According to r²SCAN, Tl$_{3}$VO$_{4}$ [Imm2, orthorhombic] has a r2SCAN gap without the coupling of 2.81 eV.
At the r²SCAN level, SrZr2F10 [C2/c] shows a r2SCAN gap without the coupling of 6.70 eV.
According to r²SCAN, LiScSe$_{2}$ [R-3m, rhombohedral] has a r2SCAN gap without the coupling of 1.48 eV.
According to r²SCAN, CaGe$_{2}$F$_{6}$ [C2/c, monoclinic] has a r2SCAN gap without the coupling of 4.74 eV.